DFT results

* Tl4MnBiF9 (space group Pmc21): PBE+U (remark: another spin order may be lower) net magnetic moment 5.00 μB per formula unit